DFT results

Compound & Symmetry & System & lab value & Functional & Remark & Result \\
\hline
zinc hexafluorotitanate (ZnTiF$_{6}$) & Fm$\bar{3}$m & - & - & r²SCAN & - & lowest zone-centre optic mode frequency (negative when imaginary) -43.94 cm⁻¹ \\
C$_{20}$H$_{24}$Cl$_{4}$N$_{2}$O$_{4}$Pd & P$\bar{1}$ & - & - & r2SCAN+rVV10 & - & nearest-neighbour H–O distance 0.98 Å; nearest-neighbour N–H distance 1.03 Å; nearest-neighbour H–C distance 1.08 Å; nearest-neighbour C–O distance 1.33 Å; nearest-neighbour N–C distance 1.33 Å; shortest C–C distance 1.37 Å \\
CrNb$_{2}$O$_{6}$ & C2/c & - & - & r2SCAN+U & - & net magnetic moment μ 0.00 μ_B/atom \\
A15 V$_{3}$Rh & - & - & - & r²SCAN & - & reflectance at a wavelength of 450 nm 62 %; reflectance at a wavelength of 550 nm 66 %; reflectance at a wavelength of 633 nm 71 %; reflectance at a wavelength of 650 nm 71 % \\
BaLa$_{4}$Te$_{5}$ & C2/m & - & - & r2SCAN+rVV10 & - & mean Bader effective charge Q$_{B}$ of Ba 1.27 e; mean Bader effective charge Q$_{B}$ of La 1.52 e; mean Bader effective charge Q$_{B}$ of Te -1.47 e \\
Ce$_{2}$CoNi$_{2}$ & C2/m & - & - & r²SCAN & - & magnitude of e²qQ/h at the Ni site 52.3 MHz; highest nuclear quadrupole resonance frequency of nickel 26.2 MHz \\
Al$_{0.66}$Mg$_{0.22}$Zr$_{0.12}$O$_{1.45}$ glass & - & - & - & r2SCAN+rVV10 & a learned potential made the glass & dielectric constant (electronic part) 3.04; static relative permittivity 11.0 \\
LuNiSn$_{4}$ & Cmmm & - & - & r²SCAN & - & principal component of the electric field gradient at the lutetium site 1.53 ×10²¹ V/m²; η$_{Q}$(Lu) 0.56; magnitude of e²qQ/h at the Lu site 129 MHz; highest nuclear quadrupole resonance frequency of lutetium 26.7 MHz; principal component of the electric field gradient at the nickel site 0.72 ×10²¹ V/m²; η$_{Q}$(Ni) 0.07 \\
TiPtSi & F-43m & -0.5% biaxial strain in the (001) plane & - & GGA-PBEsol & without LO-TO splitting & ω$_{max}$(Γ) 300 cm⁻¹ \\
Ba$_{4}$Lu$_{6}$O$_{13}$ & Iba2 & - & - & r²SCAN & - & peak electromechanical coupling k² of the shear thickness mode 0.3 %; max. e31,f (clamped film) 0.48 C m⁻²; maximum piezoelectric energy-harvesting figure of merit (FOM) 1.4 GPa \\
ordered Sn$_{0.5}$Ge$_{0.5}$ & P$\bar{6}$m2 & -3% uniaxial deformation along [0001], cell otherwise fixed & - & r²SCAN & - & average nearest-neighbour interatomic distance 2.537 Å; shortest Sn–X distance (X in the first shell) 2.631 Å; maximum distance from Sn to its first-shell neighbors 2.788 Å \\
CsGa(SeO3)2 & C2/m & - & - & r²SCAN & - & energy separation between the two highest valence bands 0.00 eV \\
InAlO3 & P63/mmc & Al vacancy, in the growth that favours it most & - & r2SCAN with HSE06 band edges & further charges may be stable & E$_{form}$ at the VBM (q = -3) 11.63 eV \\
Sc$_{2}$Pd$_{2}$BiSb & Pm & - & - & r2SCAN shifted to the HSE06 gap & - & n(0) 4.23; ε$_{∞}$ 17.9; n(589 nm) 4.46; optical birefringence (λ → ∞) 0.003; birefringence at 589 nm 0.012; direct absorption onset at α = 1 μm⁻¹ 1.09 eV \\
Li8N2Se & I41md & Se on N's site, in the growth that favours it most & - & r2SCAN with HSE06 band edges & - & E$_{form}$ at the VBM (q = +1) -0.28 eV; E$_{form}$ at the VBM (q = 0) 2.71 eV \\
TaZn$_{2}$In & P4/mmm & - & - & r²SCAN & - & free-carrier plasma energy without interband screening 5.03 eV; minimum unscreened ħω_p over polarizations 4.96 eV; lowest plasmon energy ħω_pl 14.67 eV; absorptance averaged over the solar spectrum in the opaque limit 50 %; fraction of daylight transmitted by a 10-nm-thick film 20 %; width of the photon-energy range with hyperbolic dispersion 0.00 eV \\
Ba$_{2}$SnSiGe$_{2}$ & Pc & - & - & r²SCAN & - & formation enthalpy -0.55 eV per atom \\
B33 ZrPd & - & - & - & rev-vdW-DF2 & - & cell volume per atom 18.9 Å³/atom \\
Ag$_{3}$SeI & P2$_{1}$ & - & - & r2SCAN+rVV10 & - & energy above the ground-state hull 18 meV per atom; E$_{coh}$ 2.90 eV per atom; ρ$_{calc}$ 7.21 g/cm3; formation energy per atom including spin-orbit coupling -0.157 eV per atom \\
a-HfO$_{2}$ covered by SrTl & - & - & - & r²SCAN & a learned potential made the glass; this method failed a lab check: effective work function on HfO₂ & Φ$_{m}$,eff 3.324 eV \\
MgCd2ZnTe4 & I-4 & self-trapped hole & - & r2SCAN+rVV10 & no self-trapped carrier was found & self-trapping energy 0.00 eV \\
F-43m GaP(110) on P-4m2 AlGaAs2(112) [zincblende (110)], fit 2 & - & - & - & HSE06 & not checked against measurements & valence band discontinuity ΔE$_{v}$ (positive if higher in the film) -0.33 eV; conduction band discontinuity ΔE$_{c}$ (positive if higher in the film) 0.12 eV \\
KTlS$_{4}$ & P1 & - & - & r2SCAN+rVV10 shifted to the HSE06 gap & - & calculated offset of the absorption onset above the band gap 0.08 eV; optical absorption coefficient for vertical transitions at a wavelength of 589 nm 8.6 per μm; ideal solar cell efficiency η (thickness L = 0.5 μm, direct absorption) 28.8 % \\
VCrPt$_{6}$ & P4/mmm & - & - & GGA-PBEsol & without LO-TO splitting & ω$_{max}$(Γ) 218 cm⁻¹ \\
La$_{6}$GeAs$_{2}$S$_{3}$ & C2/m & - & - & r2SCAN+rVV10 & - & free-carrier plasma energy without interband screening 3.57 eV; lowest plasmon energy ħω_pl 11.50 eV; absorptance averaged over the solar spectrum in the opaque limit 66 %; fraction of daylight transmitted by a 10-nm-thick film 58 %; width of the photon-energy range with hyperbolic dispersion 0.00 eV; average imaginary part of the interband relative permittivity (800–2500 nm) 3.2 \\
Ta$_{0.76}$Si$_{0.24}$O$_{2.38}$ glass & - & - & - & r2SCAN+rVV10 & a learned potential made the glass & phonon heat capacity C$_{v}$(100 K) in the harmonic approximation 0.138 J/g·K; phonon heat capacity C$_{v}$(150 K) in the harmonic approximation 0.203 J/g·K; phonon heat capacity C$_{v}$(200 K) in the harmonic approximation 0.255 J/g·K; phonon heat capacity C$_{v}$(250 K) in the harmonic approximation 0.295 J/g·K; phonon heat capacity C$_{v}$(300 K) in the harmonic approximation 0.326 J/g·K; phonon heat capacity C$_{v}$(400 K) in the harmonic approximation 0.369 J/g·K \\
hexagonal AgBe4SbO7 & P63mc & - & - & HSE06 & - & calculated minimum direct band gap 4.29 eV; calculated SOC-corrected band gap 4.18 eV; calculated min. direct gap (incl. SOC) 4.21 eV \\
xenotime-type scandium phosphate & - & 600 K & - & r²SCAN & - & lattice thermal conductivity along the a axis 7.0 W/m-K; b-axis lattice thermal conductivity 7.0 W/m-K; κ$_{ph}$ ∥ c 11 W/m-K \\
Mo$_{6}$FeCo$_{2}$B$_{6}$ & Immm & - & - & r²SCAN & - & maximum atomic magnetic moment μ$_{max}$ 1.85 Bohr magnetons; μ_0M_s 0.00 T; unsigned degree of spin polarisation at E$_{F}$ 0.00 %; magnetic energy difference ΔE = E$_{other}$ − E$_{FM}$ (lowest-energy other order) -47 meV per magnetic atom \\
Ag4ZrSe4 & I-42m & electrons & - & r2SCAN+SOC & - & (S²σ/τ)_max at T = 300 K 2.4 ×10¹⁰ W/(m K² s); (S²σ/τ)_max at T = 600 K 6.5 ×10¹⁰ W/(m K² s); (S²σ/τ)_max at T = 900 K 12 ×10¹⁰ W/(m K² s) \\
NaHg & R$\bar{3}$m & - & NaHg (Cmcm): formation enthalpy = -11 kcal/mol, or -0.239 eV/atom & GGA-PBEsol & doubtful: it relaxed to a cell whose proportions differ from the given one's by over 8% & formation enthalpy -0.16 eV per atom \\
Sr2Pt3InSn4 & P-4m2 & - & - & r²SCAN & - & magnitude of e²qQ/h at the In site 175 MHz; highest nuclear quadrupole resonance frequency of indium 29.1 MHz \\